Computed values

Task: estimate the r2SCAN+rVV10 result for SnGeBi4Te8 (C2/m) (remark: doubtful).
Answer: orientationally averaged effective hole mass (harmonic average) 0.380 m0

Q: What does r2SCAN meta-GGA give for monoclinic TlBS3 (No. 14)?
A: The average frequency weighted by the Tl partial VDOS is 34 cm-1, the average frequency weighted by the B partial VDOS is 610 cm-1 and the average frequency weighted by the S partial VDOS is 267 cm-1.

Q: What does r2SCAN meta-GGA give for rhombohedral Sr6PdAu (No. 148)?
A: The 15 component of the elastic stiffness tensor in Voigt notation is -0.4 GPa.

Task: estimate the r2SCAN meta-GGA result for tetragonal Ti4PdZn (No. 123).
Answer: phonon energy ħω below which 50% of the resistivity ρ(77 K) arises 12 meV

Q: What does TM give for vanadium aluminum carbide MAX phase (No. 194) ((11-20) biaxial strain, ε_∥ = -1.5%, ε_⊥ = 0)?
A: The N(E) within ~0.2 eV of E_F is 0.529 states/eV per atom, the E(ε) − E(0) is 7.820 meV per atom and the average of the two in-plane principal stresses (tension taken as positive) is -7.614 GPa.

Q: What does HSE06 hybrid DFT give for tetragonal HfCoGe2 (No. 129) ((110) biaxial strain, ε_∥ = +4.5%, ε_⊥ = 0)?
A: The calculated band gap is 0.00 eV.

Q: What does r2SCAN meta-GGA give for orthorhombic Mg8Au3Bi2 (No. 65)?
A: The formation energy from the elements is -0.42 eV atom⁻¹.

Q: What does r2SCAN meta-GGA give for orthorhombic ZrPt6Zn5 (No. 65)?
A: The NN Pt–Zn separation is 2.64 Å and the NN Zr–Pt separation is 2.76 Å.

Q: What does PBEsol+DMFT give for tetragonal MgFeO2 (No. 123)?
A: The largest lasting magnetic moment of any d shell in the paramagnetic regime is 3.838 Bohr magnetons and the largest instantaneous d-shell magnetic moment is 3.858 Bohr magnetons.

Q: What does r2SCAN meta-GGA give for monoclinic KAlP4O12 (No. 12) (at 300 kelvin)?
A: The cubic anharmonic force as a percentage of the harmonic force at classical thermal displacements is 12.

Task: estimate the r2SCAN meta-GGA result for tetragonal La2MgNi3P4 (No. 115).
Answer: ρλ product along the least favorable axis 33.1 ×10⁻¹⁶ Ω m²

Q: What does r2SCAN+rVV10 give for monoclinic Rb2ZrTe3 (No. 14)?
A: The net magnetic moment μ is 0.00 Bohr magnetons per atom.

Q: What does r2SCAN+U+rVV10 shifted to the HSE06 gap give for trigonal Cs3Fe2Cl9 (No. 164)?
A: The static index of refraction (electronic only) is 1.91, the high-frequency dielectric constant ε_∞ is 3.63, the n(589 nm) is 2.01, the Δn (long-wavelength limit) is 0.018, the refractive-index anisotropy at 589 nm is 0.027 and the Abbe number is 9.0.

Q: What does r2SCAN+rVV10 give for In2SnSe (I-42d) (at 600 K)?
A: The median mean free path (MFP) of heat-conducting phonons is 40 nm, the median v_g of heat-carrying phonons is 1.7 km s⁻¹ and the τ_median of heat-conducting phonons is 24 ps.

Q: What does r2SCAN + SOC give for triclinic Cu4Mo5O17 (No. 2) (remark: The undoped crystal's own electrons and holes change the coefficient by 10 μV/K or more up to 10¹⁸ per cm³ at 600 K and up to 10²⁰ at 900 K, and the second set's often at heavier doping and lower temperature too. Those values, of which some even have their sign reversed, hang on the gap, and on giving electrons and holes the same relaxation time. r2SCAN usually makes a gap too narrow. HSE06 gives these bands a gap of 1.66 eV; The holes are so heavy that they may hop rather than move in bands, which the calculation assumes)?
A: The intrinsic thermopower along the most conductive direction at 600 K is -194 μV/K, the intrinsic thermopower along the most conductive direction at 900 K is -155 μV/K, the intrinsic thermopower along the second most conductive direction at 600 K is -638 μV/K, the intrinsic thermopower along the second most conductive direction at 900 K is -453 μV/K, the undoped Seebeck coefficient along the third-best conducting direction at 600 K is 262 μV/K and the undoped Seebeck coefficient along the third-best conducting direction at 900 K is 118 μV/K.

Task: estimate the optB88-vdW result for PdCd (Pm-3m).
Answer: N(E) within ~0.2 eV of E_F 0.415 states/eV per atom